Simulation summary

| Formula | Space group | Case | Theory | Remark | Result |
|---|---|---|---|---|---|
| CdAg<sub>2</sub>SiTeSe<sub>3</sub> | Cm | v<sub>Se</sub> center, site 2a at 0.85 0 0.7 | DD-RSH-CAM | - | (2+/0) level relative to the valence band maximum 0.36 eV; (2+/0) level's depth below the conduction band minimum 1.15 eV; (0/1−) level relative to the valence band maximum 1.15 eV; (0/1−) level's depth below the conduction band minimum 0.37 eV |
| Cu (111)/rhombohedral perovskite-type LaAlO<sub>3</sub> (10−14) | - | - | r²SCAN+rVV10 | this method failed a lab check: a work of adhesion's change between two substrates | work of separation 1.10 J m⁻²; work of adhesion (capped at twice the metal surface energy) 1.10 J m⁻²; Young contact angle θ<sub>Y</sub> 114 degrees |
| ordered Cs<sub>0.5</sub>K<sub>0.5</sub>InPb | P4mm | - | HSE06 hybrid DFT | doubtful | density of states N(E) averaged over approximately E<sub>F</sub> ± 0.4 eV 0.163 states/eV per atom |
| HgLi<sub>2</sub>Cl<sub>4</sub> | I-42m | at 0.5 GPa | HSE06+BSE | - | binding energy of the lowest zero-momentum exciton 1.077 eV; optical gap (lowest bright exciton) 3.207 eV; index of refraction at 589 nm (excitons included) 1.942 |
| UIn<sub>2</sub>TlTe<sub>4</sub> | P2/m | - | r²SCAN+rVV10 | - | net magnetic moment μ 0.0 μB per atom |
| Y<sub>3</sub>CS<sub>2</sub> | Immm | - | r2SCAN meta-GGA | - | average Bader charge of Y 1.82 e; average Bader charge of C -2.33 e; average Bader charge of S -1.56 e |
| ZrPbTl<sub>2</sub>Se<sub>4</sub> | C2/c | - | r²SCAN + spin-orbit coupling | The undoped crystal's own electrons and holes change the coefficient by 10 μV/K or more up to 10¹⁸ per cm³ at 900 K, and the second set's often at heavier doping and lower temperature too. Those values hang on the gap, and on giving electrons and holes the same relaxation time. r2SCAN usually makes a gap too narrow. HSE06 gives these bands a gap of 0.82 eV | Seebeck coefficient α without doping (third most conductive axis, T = 300 K) 74 uV/K; Seebeck coefficient α without doping (third most conductive axis, T = 600 K) 41 uV/K; Seebeck coefficient α without doping (third most conductive axis, T = 900 K) 75 uV/K |
| Ruddlesden–Popper Ti<sub>2</sub>Sr<sub>3</sub>O<sub>7</sub>(001) | I4/mmm | terminated by O over Sr | r2SCAN meta-GGA | - | calculated band gap energy at the crystal face 2.35 eV |
| cubic Laves phase Mn<sub>2</sub>Dy | - | - | r2SCAN meta-GGA | - | free-carrier plasma energy without interband screening 1.44 eV; lowest plasmon energy 13.97 eV; −ε<sub>1</sub>/ε<sub>2</sub> at 633 nm 0.17; total solar absorptance of an opaque surface 45 %; luminous transmittance T<sub>lum</sub> for a 10 nm thin film 31 %; mean interband ε″ (800–2500 nm) 36 |
| SrSb<sub>2</sub>S<sub>4</sub> | P2<sub>1</sub>/c | - | r²SCAN + spin-orbit coupling | - | spin splitting ΔE<sub>VB</sub> 0.00 meV; k-linear spin-splitting coefficient of the valence band 0.00 eV Å; spin-orbit-induced spin splitting in the conduction band 0.00 meV; conduction band spin splitting parameter α<sub>c</sub> 0.00 eV Å |
| AlInMgS<sub>4</sub> | I-4 | hole carriers | HSE06 + spin-orbit coupling | - | Seebeck coefficient S at T = 300 K and doping concentration 1e+18 cm⁻³ 734 uV/K; Seebeck coefficient S at T = 300 K and doping concentration 1e+19 cm⁻³ 536 uV/K; Seebeck coefficient S at T = 300 K and doping concentration 1e+20 cm⁻³ 340 uV/K; Seebeck coefficient S at T = 300 K and doping concentration 1e+21 cm⁻³ 159 uV/K |
| RbRa2Ni2F9 | R3m | - | r²SCAN+U | - | E<sub>f</sub> -3.2 eV/atom |
| Y4RhSb | P21/m | - | r2SCAN meta-GGA | - | average Bader charge of Y 1.22 e; average Bader charge of Rh -2.85 e; average Bader charge of Sb -2.04 e |
| In<sub>2</sub>P<sub>2</sub>S<sub>6</sub> | Pc | - | r²SCAN+rVV10 | - | avg. Bader vol. (In) 22.2 Å³; avg. Bader vol. (P) 11.2 Å³; avg. Bader vol. (S) 28.5 Å³ |
| film of tetragonal Ba<sub>2</sub>SnO<sub>4</sub> (001) on cubic BAs (100) | - | - | r²SCAN+rVV10 | - | work of separation 1.20 J m⁻²; smallest cross-interface atomic separation 1.32 angstrom; potential step due to the interface dipole -3.99 eV |
| V<sub>3</sub>F<sub>10</sub> | Pmma | - | r²SCAN+U | - | V 3d contribution to N(E<sub>F</sub>) in states per eV per V atom 0.86; F 2p contribution to N(E<sub>F</sub>) in states per eV per F atom 0.072 |